Calculated properties

r²SCAN run on Pt₅Si₂ (11-1) (C2/c) finished: surface energy = 1.49 J/m2
r²SCAN run on ordered MgSe₀.₅S₀.₅ (010) (Pna2₁) finished: surface energy = 0.57 J/m2